| formula | space group | functional | result |
|---|---|---|---|
| AsPt5Tl | P4/mmm, no. 123 | r2SCAN | real part of the relative permittivity at 633 nm -2.1; absorptive part ε_2 of the complex permittivity for 633 nm light 35 |
| CrIr2Mg | P4/mmm, no. 123 | r2SCAN | real part of the relative permittivity at 633 nm -2.8; absorptive part ε_2 of the complex permittivity for 633 nm light 34 |
| Ga5InRh6 | Cmmm, no. 65 | r2SCAN | real part of the relative permittivity at 633 nm 5.2; absorptive part ε_2 of the complex permittivity for 633 nm light 14 |
| SnZn2 | Imm2, no. 44 | r2SCAN | real part of the relative permittivity at 633 nm -22; absorptive part ε_2 of the complex permittivity for 633 nm light 30 |
| Nb2RhZr2 | I4/mmm, no. 139 | r2SCAN | real part of the relative permittivity at 633 nm -6.2; absorptive part ε_2 of the complex permittivity for 633 nm light 27 |
| B2Ca2Rh5Sc | P4/mbm, no. 127 | r2SCAN | real part of the relative permittivity at 633 nm -1.7; absorptive part ε_2 of the complex permittivity for 633 nm light 17 |
| GaIrRuSc | F-43m, no. 216 | r2SCAN | real part of the relative permittivity at 633 nm 9.0; absorptive part ε_2 of the complex permittivity for 633 nm light 19 |
| Fe3Co4Rh | P4/mmm | r2SCAN | real part of the relative permittivity at 633 nm -3.8; absorptive part ε_2 of the complex permittivity for 633 nm light 23 |
| Ge3La2Rh4 | Cmce, no. 64 | r2SCAN | real part of the relative permittivity at 633 nm 5.6; absorptive part ε_2 of the complex permittivity for 633 nm light 20 |
| Al3CuMg3Si2 | P-62m, no. 189 | r2SCAN | real part of the relative permittivity at 633 nm -3.6; absorptive part ε_2 of the complex permittivity for 633 nm light 43 |
| HfSiTa2 | Cmcm, no. 63 | r2SCAN | real part of the relative permittivity at 633 nm 3.1; absorptive part ε_2 of the complex permittivity for 633 nm light 23 |
| Ir3Lu5 | P6_3/mcm, no. 193 | r2SCAN | real part of the relative permittivity at 633 nm -4.0; absorptive part ε_2 of the complex permittivity for 633 nm light 25 |
| BaSr2CaIn4 | R-3m | r2SCAN | real part of the relative permittivity at 633 nm -9.6; absorptive part ε_2 of the complex permittivity for 633 nm light 13 |
| AlFeIrV | F-43m, no. 216 | r2SCAN | real part of the relative permittivity at 633 nm 5.6; absorptive part ε_2 of the complex permittivity for 633 nm light 27 |
| Ga5Hf2 | P4/mbm, no. 127 | r2SCAN | real part of the relative permittivity at 633 nm -1.8; absorptive part ε_2 of the complex permittivity for 633 nm light 24 |
| Ni2SiTa3 | Fd-3m, no. 227 | r2SCAN | absorptive part ε_2 of the complex permittivity for 633 nm light 21 |
| CO3Ti8 | C2/m, no. 12 | r2SCAN | real part of the relative permittivity at 633 nm 2.9; absorptive part ε_2 of the complex permittivity for 633 nm light 19 |
| LaMg2Ga2 | I4/mmm | r2SCAN | real part of the relative permittivity at 633 nm -3.3; absorptive part ε_2 of the complex permittivity for 633 nm light 20 |
| GaMgPd6 | Cmmm, no. 65 | r2SCAN | real part of the relative permittivity at 633 nm -7.5; absorptive part ε_2 of the complex permittivity for 633 nm light 21 |
| In7Sn5 | Pmm2, no. 25 | r2SCAN | real part of the relative permittivity at 633 nm -42; absorptive part ε_2 of the complex permittivity for 633 nm light 22 |
| Cu4Ge2Si2Y3 | Immm, no. 71 | r2SCAN | real part of the relative permittivity at 633 nm 7.2; absorptive part ε_2 of the complex permittivity for 633 nm light 19 |
| FePd4Cu5 | P4/mmm | r2SCAN | real part of the relative permittivity at 633 nm -7.2; absorptive part ε_2 of the complex permittivity for 633 nm light 21 |